First-principles data

FeB-type TiSi (Pnma), -0.8% biaxial strain in the (100) plane
functional: DFT-HSE06
lowest ω<sub>opt</sub>(Γ) (< 0 if imaginary): 179.0 cm⁻¹